Calculations on CaYAg₆ (C2/m) with r²SCAN yield a convex hull distance ΔE_hull of 62 meV per atom, an E_coh of 3.11 eV per atom, a N(E_F) of 0.44 per eV per atom, a γ_band of 8.24 mJ/(mol K²) and a D_calc of 7.97 g/cm³.
With r²SCAN, we obtain for Sr₄CaMg (C2/c) a convex hull distance ΔE_hull of 79 meV per atom, an E_coh of 1.79 eV per atom, a N(E_F) of 1.07 per eV per atom, a γ_band of 15.06 mJ/(mol K²) and a D_calc of 2.29 g/cm³.
Calculations on La6Au2CO (P21/c) with r²SCAN yield a convex hull distance ΔE_hull of 0.0 meV per atom, an E_coh of 5.15 eV per atom, a N(E_F) of 0.60 per eV per atom, a γ_band of 14.2 mJ/(mol K²), a D_calc of 7.97 g/cm³ and a formation enthalpy with spin-orbit coupling of -1.082 eV per atom.
With r²SCAN, we obtain for Y2RuIn8 (P4/mmm) a convex hull distance ΔE_hull of 0.0 meV per atom, an E_coh of 3.52 eV per atom, a N(E_F) of 0.34 per eV per atom, a γ_band of 8.7 mJ/(mol K²) and a D_calc of 7.70 g/cm³.